At the r²SCAN+rVV10 with HSE06 band edges level, an interstitial H atom (H(i)) in CaAcAgTe3 in P2_1/m, No. 11 (Δμ at the growth limit of lowest defect ΔHf) (remark: further charges may be stable) shows an energy of formation for net charge +1 with the electron chemical potential at the VBM of 1.07 eV, an energy of formation for net charge 0 with the electron chemical potential at the VBM of 2.04 eV and an energy of formation for net charge -1 with the electron chemical potential at the VBM of 2.90 eV.
At the r²SCAN with HSE06 band edges level, a Mg interstitial (Mg(i)) in magnesium metasilicate perovskite (Δμ at the growth limit of lowest defect ΔHf) (remark: further charges may be stable) shows an energy of formation for net charge +2 with the electron chemical potential at the VBM of -1.25 eV and an energy of formation for net charge +1 with the electron chemical potential at the VBM of 4.27 eV.
According to r²SCAN with HSE06 band edges, Si-site Al (Al(Si)) in ordered MgSiAs1.5P0.5 in C2, No. 5 (Δμ at the growth limit of lowest defect ΔHf) has an energy of formation for net charge +1 with the electron chemical potential at the VBM of 1.70 eV, an energy of formation for net charge 0 with the electron chemical potential at the VBM of 1.36 eV and an energy of formation for net charge -1 with the electron chemical potential at the VBM of 1.40 eV.
At the r²SCAN with HSE06 band edges level, Li on Sr's site in SrSc2(SeO3)4 in P-1 (in the growth that favours it most) (remark: further charges may be stable) shows an energy of formation for net charge -1 with the electron chemical potential at the VBM of 2.69 eV.